Compound  Symmetry  Functional  Result
KPt4Ge4  I422  r²SCAN  platinum 5d density of states at the Fermi energy per eV per platinum atom 0.092; germanium 4s density of states at the Fermi energy per eV per germanium atom 0.010; germanium 4p density of states at the Fermi energy per eV per germanium atom 0.17
Al3CoGd3Ge2  P-62m  r²SCAN  gadolinium 5d density of states at the Fermi energy per eV per gadolinium atom 0.37; gadolinium 4f density of states at the Fermi energy per eV per gadolinium atom 0.023; cobalt 3d density of states at the Fermi energy per eV per cobalt atom 0.34; aluminum 3p density of states at the Fermi energy per eV per aluminum atom 0.097; germanium 4s density of states at the Fermi energy per eV per germanium atom 0.006; germanium 4p density of states at the Fermi energy per eV per germanium atom 0.076
MnPtSi  P-6m2  r²SCAN  manganese 3d density of states at the Fermi energy per eV per manganese atom 0.42; platinum 5d density of states at the Fermi energy per eV per platinum atom 0.23; silicon 3p density of states at the Fermi energy per eV per silicon atom 0.25
Sc4Ge3  I-43d  r²SCAN  scandium 3d density of states at the Fermi energy per eV per scandium atom 0.18; germanium 4s density of states at the Fermi energy per eV per germanium atom 0.001; germanium 4p density of states at the Fermi energy per eV per germanium atom 0.008
La2Co3RhAs4  P-4m2  r²SCAN  lanthanum 5d density of states at the Fermi energy per eV per lanthanum atom 0.42; lanthanum 4f density of states at the Fermi energy per eV per lanthanum atom 0.077; cobalt 3d density of states at the Fermi energy per eV per cobalt atom 0.61; rhodium 4d density of states at the Fermi energy per eV per rhodium atom 0.43; arsenic 4s density of states at the Fermi energy per eV per arsenic atom 0.018; arsenic 4p density of states at the Fermi energy per eV per arsenic atom 0.21
ScNi8In3  P3m1  r²SCAN  scandium 3d density of states at the Fermi energy per eV per scandium atom 0.34; nickel 3d density of states at the Fermi energy per eV per nickel atom 0.92; indium 5s density of states at the Fermi energy per eV per indium atom 0.11; indium 5p density of states at the Fermi energy per eV per indium atom 0.27
NiCo2Nb2  Immm  r²SCAN  niobium 4d density of states at the Fermi energy per eV per niobium atom 0.79; cobalt 3d density of states at the Fermi energy per eV per cobalt atom 0.55; nickel 3d density of states at the Fermi energy per eV per nickel atom 0.63
Ir2Ta  C2/m  r²SCAN  tantalum 5d density of states at the Fermi energy per eV per tantalum atom 0.47; iridium 5d density of states at the Fermi energy per eV per iridium atom 0.59
ScLa3Se4  Cmmm  r2SCAN+rVV10  lanthanum 5d density of states at the Fermi energy per eV per lanthanum atom 0.81; lanthanum 4f density of states at the Fermi energy per eV per lanthanum atom 0.21; scandium 3d density of states at the Fermi energy per eV per scandium atom 1.16; selenium 4p density of states at the Fermi energy per eV per selenium atom 0.067
Al4NiMn3  Pmmm  r²SCAN  manganese 3d density of states at the Fermi energy per eV per manganese atom 0.71; nickel 3d density of states at the Fermi energy per eV per nickel atom 0.48; aluminum 3p density of states at the Fermi energy per eV per aluminum atom 0.18
Al8CuRh2  C2/m  r²SCAN  rhodium 4d density of states at the Fermi energy per eV per rhodium atom 0.17; copper 3d density of states at the Fermi energy per eV per copper atom 0.095; aluminum 3p density of states at the Fermi energy per eV per aluminum atom 0.22
Mg16InAl12  Cm  r²SCAN  indium 5s density of states at the Fermi energy per eV per indium atom 0.14; indium 5p density of states at the Fermi energy per eV per indium atom 0.37; aluminum 3p density of states at the Fermi energy per eV per aluminum atom 0.30
HfRhPdAl  F-43m  r²SCAN  hafnium 5d density of states at the Fermi energy per eV per hafnium atom 0.55; rhodium 4d density of states at the Fermi energy per eV per rhodium atom 0.65; palladium 4d density of states at the Fermi energy per eV per palladium atom 0.33; aluminum 3p density of states at the Fermi energy per eV per aluminum atom 0.46
La6Mg5Ga  Cmmm  r²SCAN  lanthanum 5d density of states at the Fermi energy per eV per lanthanum atom 1.38; lanthanum 4f density of states at the Fermi energy per eV per lanthanum atom 0.13; gallium 4s density of states at the Fermi energy per eV per gallium atom 0.022; gallium 4p density of states at the Fermi energy per eV per gallium atom 0.68
Pt5Pd2La5  C2/m  r²SCAN  lanthanum 5d density of states at the Fermi energy per eV per lanthanum atom 0.72; lanthanum 4f density of states at the Fermi energy per eV per lanthanum atom 0.070; palladium 4d density of states at the Fermi energy per eV per palladium atom 0.17; platinum 5d density of states at the Fermi energy per eV per platinum atom 0.17
AgPtPd3  C2/m  r²SCAN  palladium 4d density of states at the Fermi energy per eV per palladium atom 1.12; platinum 5d density of states at the Fermi energy per eV per platinum atom 1.55; silver 4d density of states at the Fermi energy per eV per silver atom 0.12
IrCo5  C2/m  r²SCAN  cobalt 3d density of states at the Fermi energy per eV per cobalt atom 0.82; iridium 5d density of states at the Fermi energy per eV per iridium atom 0.58
InAu4Hf  C2/m  r²SCAN  hafnium 5d density of states at the Fermi energy per eV per hafnium atom 0.41; gold 5d density of states at the Fermi energy per eV per gold atom 0.034; indium 5s density of states at the Fermi energy per eV per indium atom 0.071; indium 5p density of states at the Fermi energy per eV per indium atom 0.12
SnRuVTi  F-43m  r²SCAN  titanium 3d density of states at the Fermi energy per eV per titanium atom 0.077; vanadium 3d density of states at the Fermi energy per eV per vanadium atom 0.045; ruthenium 4d density of states at the Fermi energy per eV per ruthenium atom 0.008; tin 5s density of states at the Fermi energy per eV per tin atom 0.002; tin 5p density of states at the Fermi energy per eV per tin atom 0.005
Zr2BiP  R3m  r²SCAN  zirconium 4d density of states at the Fermi energy per eV per zirconium atom 0.16; bismuth 6s density of states at the Fermi energy per eV per bismuth atom 0.001; bismuth 6p density of states at the Fermi energy per eV per bismuth atom 0.026; phosphorus 3p density of states at the Fermi energy per eV per phosphorus atom 0.008
Ti2CO  I41/amd  r²SCAN  titanium 3d density of states at the Fermi energy per eV per titanium atom 0.66; carbon 2p density of states at the Fermi energy per eV per carbon atom 0.059; oxygen 2p density of states at the Fermi energy per eV per oxygen atom 0.092
Sn4PtIr3Mg2  P-4m2  r²SCAN  platinum 5d density of states at the Fermi energy per eV per platinum atom 0.20; iridium 5d density of states at the Fermi energy per eV per iridium atom 0.54; tin 5s density of states at the Fermi energy per eV per tin atom 0.054; tin 5p density of states at the Fermi energy per eV per tin atom 0.38
Y3Ni3Ge  C2/m  r²SCAN  yttrium 4d density of states at the Fermi energy per eV per yttrium atom 0.72; nickel 3d density of states at the Fermi energy per eV per nickel atom 0.43; germanium 4s density of states at the Fermi energy per eV per germanium atom 0.026; germanium 4p density of states at the Fermi energy per eV per germanium atom 0.51
In2Pd2Mg  P-3m1  r²SCAN  palladium 4d density of states at the Fermi energy per eV per palladium atom 0.16; indium 5s density of states at the Fermi energy per eV per indium atom 0.070; indium 5p density of states at the Fermi energy per eV per indium atom 0.44